Simulation summary

When Cs₂KZn₃As₃ (cesium potassium zinc arsenide) (space group P-6m2) is calculated with r2SCAN+rVV10, the net magnetic moment is 0.00 μB/formula unit. When (NH$_{4}$)$_{2}$FeF$_{5}$·H$_{2}$O (space group Pbcn) is calculated with r2SCAN+U+rVV10, the net magnetic moment is 0.00 μB/formula unit. When Na2LiAl(BO3)2 (space group P-3m1) is calculated with DFT-r2SCAN, the net magnetic moment is 0.00 μB/formula unit. We ran r2SCAN+rVV10 on Br6 Ca1 Cs2 Ge1 (space group P6$_{3}$mc) and found that its net magnetic moment is 0.00 μB/formula unit. We ran rev-vdW-DF2 on SnReSe4 (space group P-3m1) (remark: another spin order may be lower) and found that its net magnetic moment is 0.90 μB/formula unit. When intermetallic Fe$_{7}$Al$_{2}$ (space group P$\bar{3}$m1) is calculated with DFT (LDA), the net magnetic moment is 12.51 μB/formula unit. We ran DFT-r2SCAN on intermetallic Hf$_{3}$RuOs$_{2}$ (space group P$\bar{3}$m1) and found that its net magnetic moment is 0.00 μB/formula unit. We ran HSE06+D3 on GaI (space group Cmcm) and found that its net magnetic moment is 0.00 μB/formula unit.